Al2Si8C9O (P21) by r2SCAN+rVV10, for its lowest face => surface energy γ 2.42 J/m^2, surface IP 5.23 eV